First-principles data

With r2SCAN+U+rVV10, we obtain for K2MgVBr6 (P2_1/c) an energy above hull of 34 meV/atom and a density of 3.77 g/cm³. Calculations on K2PbCeBr8 (P2/m) with r2SCAN+rVV10 yield an energy above hull of 79 meV/atom, a cohesive energy of 3.37 eV/atom, a density of 3.92 g/cm³ and a formation energy with spin-orbit coupling of -1.587 eV/atom.